Simulation summary

PET-OMat-S (machine-learned potential) run on Al5AgSeS7 (space group R3m) finished: single-crystal elastic constant C44 = 26.59 GPa, Hill-averaged Poisson ratio = 0.326, aggregate compressional wave velocity V_P = 5.945 km s⁻¹, transverse acoustic velocity v_T in polycrystalline form = 3.021 km s⁻¹, θ_D from the mean sound velocity = 376.0 K